Calculated properties

SnGe in Pmma
functional: DFT-PBEsol
density of states within about 0.2 eV of the Fermi level: 0.100 states/eV per atom

Co2Pt3Cu2 in R3m, no. 160
functional: DFT-r2SCAN
density of states within about 0.2 eV of the Fermi level: 0.699 states/eV per atom
spin polarisation near the Fermi level: -48.93 %
largest spin moment on one atom: 2.075 μB

GdRhP in I41md
functional: DFT-HSE06
density of states within about 0.2 eV of the Fermi level: 0.366 states/eV per atom
spin polarisation near the Fermi level: 7.69 %
largest spin moment on one atom: 7.053 μB

Ni2CuAl4 in I4/mmm, no. 139
functional: DFT-r2SCAN
density of states within about 0.2 eV of the Fermi level: 0.332 states/eV per atom
elastic constant C13: 88.95 GPa
elastic constant C44: 71.21 GPa

Hf3Mo in Immm, no. 71
functional: DFT-HSE06
density of states within about 0.2 eV of the Fermi level: 0.657 states/eV per atom
mean Fermi velocity: 4.579 10⁵ m/s
shear modulus (Hill average): 66.08 GPa
Young's modulus (Hill average): 169.0 GPa
Poisson's ratio (Hill average): 0.278
longitudinal speed of sound in a polycrystal: 4.115 km/s

YFeIrSi2(100) in I-4m2, no. 119, film thickness 8.0 Å
functional: N12
density of states within about 0.2 eV of the Fermi level: 0.737 states/eV per atom
spin polarisation near the Fermi level: -22.91 %
largest spin moment on one atom: 1.956 μB

VMoN in P4/nmm, no. 129
functional: r²SCAN+SOC
density of states within about 0.2 eV of the Fermi level: 0.565 states/eV per atom

ZrTi2B6 in R-3m, no. 166, constrained to the Ti2GaB6 lattice
functional: SCAN
density of states within about 0.2 eV of the Fermi level: 0.125 states/eV per atom

Y2RuZnC in P4/mmm, no. 123, +1% (100) biaxial strain
functional: optPBE-vdW
density of states within about 0.2 eV of the Fermi level: 0.336 states/eV per atom
energy relative to the unstrained cell: 3.645 meV/atom
mean in-plane stress, positive in tension: 3.018 GPa

TiRhAuSn in F-43m, no. 216
functional: DFT-PBEsol
density of states within about 0.2 eV of the Fermi level: 0.728 states/eV per atom
mean Fermi velocity: 3.037 10⁵ m/s

InP in P63/mmc, no. 194
functional: DFT-HSE06
density of states within about 0.2 eV of the Fermi level: 0.244 states/eV per atom
mean Fermi velocity: 7.591 10⁵ m/s

Mg5Pt3 in I4/mcm, (101) surface, 9.4 Å film
functional: DFT (LDA)
remark: doubtful
density of states within about 0.2 eV of the Fermi level: 0.391 states/eV per atom

Ti5WCu4 in P4/mmm, on the lattice of Ti5WRu4
functional: DFT-r2SCAN
density of states within about 0.2 eV of the Fermi level: 0.749 states/eV per atom
spin polarisation near the Fermi level: 2.61 %
largest spin moment on one atom: 0.726 μB

V2Pt3Zn in P4/mmm, no. 123, ε_[001] = -0.75%, uniaxial
functional: DFT-r2SCAN
density of states within about 0.2 eV of the Fermi level: 0.574 states/eV per atom
energy relative to the unstrained cell: 0.630 meV/atom
uniaxial stress, positive in tension: -1.868 GPa

ordered ZrS1.5Se0.5 in Fmm2, no. 42, at a pressure of 16 GPa
functional: GFN1-xTB (tight binding)
density of states within about 0.2 eV of the Fermi level: 0.957 states/eV per atom

Hf2InTe4 in P2/m, no. 10
functional: DFT-PBEsol
density of states within about 0.2 eV of the Fermi level: 0.417 states/eV per atom
shear modulus (Hill average): 18.21 GPa
Young's modulus (Hill average): 45.02 GPa
Poisson's ratio (Hill average): 0.236
longitudinal speed of sound in a polycrystal: 2.681 km/s
transverse speed of sound in a polycrystal: 1.575 km/s